Calculated properties

r2SCAN+rVV10 predicts that a β-Mo<sub>2</sub>N(001)/tetragonal TaTe<sub>4</sub>(100) stack has an interface separation energy of 1.56 J/m², a shortest distance across the interface of 2.75 Å and a ΔΦ (film relative to the substrate) of -1.22 eV.
r2SCAN+rVV10 predicts that a tetragonal SnO(001)/orthorhombic P(010) stack has an interface separation energy of 0.310 J/m², a shortest distance across the interface of 3.70 Å and a dipole-induced potential shift at the interface of -0.217 eV.
r2SCAN+rVV10 predicts that a rhombohedral AlF<sub>3</sub>(01-12)/tetragonal TeO<sub>2</sub>(100) stack has an interface separation energy of 0.396 J/m², a shortest distance across the interface of 1.86 Å and a dipole-induced potential shift at the interface of 1.67 eV.
r2SCAN+rVV10 predicts that a TiO<sub>2</sub>(110) [P4<sub>2</sub>/mnm]/hexagonal GdInO<sub>3</sub>(10-10) stack has an interface separation energy of 1.41 J/m², a shortest distance across the interface of 1.77 Å and a dipole-induced potential shift at the interface of 1.53 eV.
r2SCAN+rVV10 predicts that a tetragonal WSi<sub>2</sub>(001)/orthorhombic SrSi<sub>6</sub>N<sub>8</sub>(100) stack (remark: this method failed a lab check: work of separation) has an interface separation energy of 2.37 J/m².
r2SCAN+rVV10 gives a fcc Th(100)/cubic ScN(100) stack (remark: this method failed a lab check: work of separation) an interface separation energy of 1.64 J/m².
r2SCAN+rVV10 predicts that a tetragonal CuAl<sub>2</sub>(101)/cubic BaS(100) stack (remark: this method failed a lab check: work of separation) has an interface separation energy of 0.74 J/m².
r2SCAN+rVV10 gives a L12 VRh<sub>3</sub>(110)/monoclinic La<sub>2</sub>Si<sub>2</sub>O<sub>7</sub>(011) stack (remark: this method failed a lab check: work of separation) an interface separation energy of 1.55 J/m².
r2SCAN+rVV10 gives Cu(001) on Mo2N(001) (anti-anatase structure) a work of interfacial separation per unit area of 3.00 J/m², an adhesion work (no more than twice the surface energy of the metal) of 3.00 J/m², a Young contact angle θ<sub>Y</sub> of 61.1 deg and an interlayer distance at the interface of 2.04 Å.
r2SCAN+rVV10 predicts that Au(001)/Ta-terminated Ta<sub>2</sub>N(0001) has a work of interfacial separation per unit area of 4.35 J/m², an adhesion work (no more than twice the surface energy of the metal) of 2.79 J/m², a Young contact angle θ<sub>Y</sub> of 0 deg and an interlayer distance at the interface of 2.10 Å.
r2SCAN+rVV10 gives a fluorite-type NiSi<sub>2</sub>(111)/B2 HoRh(110) stack an interface separation energy of 3.08 J/m², a shortest distance across the interface of 2.31 Å and a ΔΦ (film relative to the substrate) of 0.972 eV.
r2SCAN+rVV10 predicts that a WC-type MoP(10-11)/TiO<sub>2</sub>(100) [P4<sub>2</sub>/mnm] stack (remark: this method failed a lab check: work of separation) has an interface separation energy of 1.28 J/m².
r2SCAN+rVV10 gives a tetragonal Ba<sub>2</sub>HfS<sub>4</sub>(001)/hexagonal MoSe<sub>2</sub>(0001) stack an interface separation energy of 0.362 J/m², a shortest distance across the interface of 3.41 Å and a dipole-induced potential shift at the interface of -0.399 eV.
r2SCAN+rVV10 predicts that a rhombohedral BaSiF<sub>6</sub>(11-20)/InSe(0001) [P6<sub>3</sub>/mmc] stack has an interface separation energy of 0.20 J/m², a shortest distance across the interface of 2.97 Å and a dipole-induced potential shift at the interface of 0.08 eV.
r2SCAN+rVV10 predicts that F-43m AlAs(110) on P-3m1 SrMg2Sb2(0001) has an interface separation energy of 0.77 J/m², a shortest distance across the interface of 2.54 Å and a dipole-induced potential shift at the interface of 1.09 eV.
r2SCAN+rVV10 gives an orthorhombic YGe<sub>3</sub>(010)/cubic ZnS(110) stack (remark: this method failed a lab check: work of separation) an interface separation energy of 1.35 J/m².